Simulation summary

crystal  space group  functional  states at the Fermi level [per eV per atom]
Ca₂NiCu  R3m  r2SCAN+rVV10  0.68
Y₂CoNi  Amm2  r2SCAN  0.61
LaMgNi₂  Pnma  r2SCAN  0.65
YMn₆Si₆  P6/mmm  r2SCAN  0.21